r²SCAN+DMFT at 600 K with a fixed double counting, paramagnetic gives Ca2CoRh4B4 (space group Fmmm) (double counting: fixed, bands: r2scan, kelvin: 600) an energy gap from paramagnetic DMFT of 0.0 eV, a DMFT mass enhancement 1/Z of 1.11, a Sommerfeld coefficient γ per formula unit from DMFT of 9.3 mJ/(mol K²), a largest long-time local moment (z component, paramagnetic DMFT) of 0.10 μB and a highest DMFT-calculated instantaneous local moment along the quantization axis of 1.37 μB.

PBEsol+DMFT at 600 K with a fixed double counting, paramagnetic predicts that Fe7GaAl4 (space group P-3m1) has an energy gap from paramagnetic DMFT of 0.0 eV, a highest DMFT-calculated instantaneous local moment along the quantization axis of 2.22 μB and a largest long-time local moment (z component, paramagnetic DMFT) of 1.57 μB.

Measurements on Pt0.5Ni0.5 (alloy, disordered fcc, Fm-3m) find a band gap of 0 eV (a metal, no gap). r²SCAN+DMFT at 600 K with a fixed double counting, paramagnetic gives L10 NiPt (space group #123) (double counting: fixed, bands: r2scan, kelvin: 600) an energy gap from paramagnetic DMFT of 0.0 eV, a largest long-time local moment (z component, paramagnetic DMFT) of 0.28 μB and a highest DMFT-calculated instantaneous local moment along the quantization axis of 1.05 μB.

r²SCAN+DMFT at 600 K with a fixed double counting, paramagnetic predicts that HfMnP (space group Pnma) (double counting: fixed, bands: r2scan, kelvin: 600) has an energy gap from paramagnetic DMFT of 0.0 eV, a largest long-time local moment (z component, paramagnetic DMFT) of 1.50 μB and a highest DMFT-calculated instantaneous local moment along the quantization axis of 2.34 μB.

PBEsol+DMFT at 600 K with a fixed double counting, paramagnetic gives tetragonal Ni3Pd4Zn (space group #123) (double counting: fixed, kelvin: 600) an energy gap from paramagnetic DMFT of 0.0 eV, a DMFT mass enhancement 1/Z of 2.40, a Sommerfeld coefficient γ per formula unit from DMFT of 74.0 mJ/(mol K²), a largest long-time local moment (z component, paramagnetic DMFT) of 0.60 μB and a highest DMFT-calculated instantaneous local moment along the quantization axis of 1.05 μB.

PBEsol+DMFT at 600 K with J = 0.6 eV and a fixed double counting, paramagnetic predicts that orthorhombic MgFeAl2 (space group #63) (j: 0.6, double counting: fixed, bands: pbesol, kelvin: 600) has an energy gap from paramagnetic DMFT of 0.0 eV, a DMFT mass enhancement 1/Z of 1.71, a Sommerfeld coefficient γ per formula unit from DMFT of 11.2 mJ/(mol K²), a largest long-time local moment (z component, paramagnetic DMFT) of 0.55 μB and a highest DMFT-calculated instantaneous local moment along the quantization axis of 1.67 μB.

r²SCAN+DMFT at 600 K with a fixed double counting, paramagnetic predicts that trigonal Nb4Mn6ZnGa (space group #164) (double counting: fixed, bands: r2scan, kelvin: 600) has an energy gap from paramagnetic DMFT of 0.0 eV, a largest long-time local moment (z component, paramagnetic DMFT) of 0.98 μB and a highest DMFT-calculated instantaneous local moment along the quantization axis of 2.25 μB.

r²SCAN+DMFT at 600 K, paramagnetic gives MnFe4N5 (space group I-4) (double counting: following, bands: r2scan, kelvin: 600) an energy gap from paramagnetic DMFT of 0.0 eV.

PBEsol+DMFT at 600 K with a fixed double counting, paramagnetic predicts that monoclinic La2TiN3 (space group #15) (double counting: fixed, bands: pbesol, kelvin: 600) has an energy gap from paramagnetic DMFT of 0.0 eV, a DMFT mass enhancement 1/Z of 1.03, a Sommerfeld coefficient γ per formula unit from DMFT of 5.0 mJ/(mol K²), a largest long-time local moment (z component, paramagnetic DMFT) of 0.05 μB and a highest DMFT-calculated instantaneous local moment along the quantization axis of 1.408 μB.

r²SCAN+DMFT at 600 K with a fixed double counting, paramagnetic gives tetragonal Hf4Fe4Ge7 (space group #139) (double counting: fixed, kelvin: 600) an energy gap from paramagnetic DMFT of 0.0 eV, a largest long-time local moment (z component, paramagnetic DMFT) of 0.76 μB and a highest DMFT-calculated instantaneous local moment along the quantization axis of 1.88 μB.